DFT results

Formula & Symmetry & System & Functional & Remark & Result & experiment \\
\hline
yttrium nickel iron oxide Y₃Ni₃Fe₂O₁₂ & Ia-3d & - & r²SCAN+U & - & theoretical density 5.32 g/cm3; energy relative to competing phases 78 meV/atom & - \\
MgFe2Rh3 & P4/mmm & - & DFT-r2SCAN & - & formation enthalpy -0.37 eV per atom & - \\
V₅Ru intermetallic & Cmmm & -1.5% biaxial strain parallel to (100) & HISS+SOC & - & calculated band-gap energy 0.00 eV & - \\
(NH4)3Ga2(PO4)3 & C2/c & - & DFT-HSE06 & - & calculated minimum vertical gap between the valence and conduction bands 6.24 eV; calculated band gap with SOC 6.24 eV & - \\
SnS/BiOBr vdW heterojunction & - & - & r²SCAN+rVV10 & - & adhesion energy 13.47 meV/Å^2; interlayer spacing 3.449 Å; potential step due to the interface dipole 0.04 eV & - \\
uranium diarsenide & P4/nmm & - & TASK & - & total magnetic moment per atom 0.56 μB per atom & - \\
In2Al2AsP3 & P-4m2 & - & DFT-PBEsol & - & calculated band-gap energy 1.34 eV & - \\
tin tungsten oxide Sn₂WO₅ & P2₁/c & - & r²SCAN+rVV10 & - & hole effective mass m_h* at 7° from the (100) normal 2.0 m0; hole effective mass at 7° from the c axis 3.2 m0; m_h* along b 6.3 m0 & - \\
VPt₃Zn₂ intermetallic & - & (110) thin film, ~8 Å slab cut parallel to {110} of the tetragonal parent structure, with Au occupying the outermost Pt sites & DFT-PBEsol & - & average nearest-neighbor distance 2.610 Å; distance between the outermost atomic planes 6.352 Å; separation between a replacement atom and the closest atom in the rest of the thin film 2.631 Å & - \\
TiNi₄Pt₃ intermetallic & I4/mmm & - & r²SCAN + spin-orbit coupling & - & magnetocrystalline anisotropy K -0.15 MJ/m³; MCA energy -0.019 meV per magnetic atom; spin magnetization 0.09 T & - \\
cesium sodium copper chloride CsNa₂Cu₂Cl₆ & P-1 & - & DFT-HSE06 & - & calculated band-gap energy 0.41 eV & - \\
MgZnO2 & Pmc21 & - & GW (G0W0@r²SCAN) & - & calculated band-gap energy 4.71 eV & Mg0.5Zn0.5O (alloy): band gap 4.5 eV (film) \\
Fe₃Al₂Si₃O₁₂ & Cc & - & r²SCAN+U & - & per-axis rms displacement of Fe atoms from equilibrium at 0 K 0.046 Å; per-axis rms displacement of Al atoms from equilibrium at 0 K 0.042 Å; per-axis rms displacement of Si atoms from equilibrium at 0 K 0.039 Å; per-axis rms displacement of O atoms from equilibrium at 0 K 0.052 Å & - \\
C8H7BrO2 & P21 & - & r²SCAN+rVV10 & - & n-type DOS effective mass 5.5 m0; effective DOS N_c (T = 300 K) 3.2e+20 cm⁻³; energy separation between the two lowest conduction bands 0.00 eV; effective hole mass 3.4 m0; hole density-of-states effective mass 5.5 m0; valence band effective density of states N_v at 300 K 3.2e+20 cm⁻³ & - \\
TiZnBi intermetallic & I4/mmm & - & DFT-r2SCAN & - & relative change in magnetic moment per unit volumetric strain, (dM/M)/(dV/V) 6.42; bulk modulus 69.7 GPa & - \\
tantalum nickel selenide Ta₂NiSe₇ & C2/m & - & HSE06 + spin-orbit coupling & - & thermopower S at 300 K (undoped, direction of third-highest electrical conductivity) 16 uV/K; thermopower S at 600 K (undoped, direction of third-highest electrical conductivity) 45 uV/K; thermopower S at 900 K (undoped, direction of third-highest electrical conductivity) 69 uV/K & - \\
magnesium cadmium zinc selenide MgCdZnSe₃ & Imm2 & (010) surface, t_film = 8.3 Å & HISS & - & calculated band-gap energy 3.16 eV & - \\
Ag2AsOF5 & Imm2 & - & DFT-r2SCAN & - & minimum As–O interatomic distance 1.69 Å; minimum As–F interatomic distance 1.77 Å; minimum Ag–O interatomic distance 2.19 Å & - \\
Ti4ZnAl3 & P4/mmm & - & DFT-r2SCAN & metallic, and in good metals electrons carry most of the heat & B/G ratio 1.55; longitudinal acoustic velocity 7.07 km s⁻¹; shear wave velocity 4.16 km s⁻¹; Debye velocity 4.61 km s⁻¹; Debye temperature 546 K; minimum lattice contribution to the thermal conductivity 1.4 W m⁻¹ K⁻¹ & - \\
InNbS2 & P-6m2 & - & DFT-r2SCAN & - & unscreened free-carrier plasma energy ħω_p 2.33 eV; lowest bare plasma energy over all polarisations 2.12 eV; lowest volume plasmon energy E_p 19.51 eV; solar absorptance at zero transmittance 56 %; daylight transmission at 10 nm thickness 32 %; width of the energy range where the principal components of Re ε differ in sign 0.00 eV & - \\
Nb2Ru7 & C2/m & - & PET-OMat-S (machine-learned potential) & - & Voigt–Reuss–Hill shear modulus 75.86 GPa; VRH Young's modulus 207.3 GPa; isotropic Poisson ratio (VRH) 0.366; isotropic aggregate V_P 5.738 km s⁻¹; aggregate shear-wave velocity V_S 2.636 km s⁻¹; Debye temperature derived from elastic moduli 357.8 K & - \\
tungsten vanadium carbide WV₂C₂ & R-3m & - & SG4 & - & lowest ω_opt(Γ) (< 0 if imaginary) 174.9 1/cm & - \\
ZrSe₃/HfS₂ vdW heterojunction & - & - & r²SCAN+rVV10 with HSE06 band edges & - & CBO (ZrSe₃ − HfS₂) 0.264 eV & - \\
rubidium magnesium hydride & R-3m & - & DFT-HSE06 & - & calculated band-gap energy 3.83 eV & - \\
calcium aluminum sulfide CaAl₄S₇ & Pmn2₁ & Al antisite on the Ca site (Al_Ca) & r²SCAN with HSE06 band edges & - & unpaired-electron count n_unp at a net charge of +1 0.00; unpaired-electron count n_unp at a net charge of 0 1; unpaired-electron count n_unp at a net charge of -1 0.00 & - \\
In3Al2PAs4 & Imm2 & (100) surface, 8.3 Å film & DFT-PBEsol & - & surface energy γ 0.65 J m⁻² & - \\
ZrPdAg intermetallic & I4mm & - & DFT-r2SCAN & - & K_0 143 GPa & - \\
Ac₃Al₄Sn₂ intermetallic & C2/m & - & DFT-r2SCAN & - & Drude plasma frequency 3.18 eV; v_F,rms 5.94 ×10⁵ m/s; ρ_0λ product 29.7 ×10⁻¹⁶ Ω m²; smallest intraband plasma frequency 2.58 eV; ħω_p (max) 3.47 eV; resistivity scaling figure of merit ρλ for the best axis 25.1 ×10⁻¹⁶ Ω m² & - \\
RhGeS₃ & P2₁/m & - & r²SCAN+rVV10 & - & elastic tensor component C11 157 GPa; elastic tensor component C12 46.1 GPa; elastic tensor component C13 17.4 GPa; elastic tensor component C22 157 GPa; elastic tensor component C23 17.7 GPa; elastic tensor component C33 50.5 GPa & - \\
TiTaCr₄ intermetallic & F-43m & +2% biaxial strain parallel to (110) & DFT-PBEsol & - & near-Fermi-level density of states (DOS, window half-width ≈ 0.2 eV) 0.655 states/eV per atom; energy relative to the unstrained structure 11.71 meV/atom; average in-plane stress (tensile positive) 6.908 GPa & - \\
Nb₃Ga₂ intermetallic & P4/mbm & - & DFT-r2SCAN & - & shear modulus 107 GPa; modulus of elasticity 268 GPa & - \\
Zr₁₈Ti₅Mo₃Co₂ intermetallic & P-6m2 & - & DFT-r2SCAN & - & volume per atom 20.5 Å³ per atom & - \\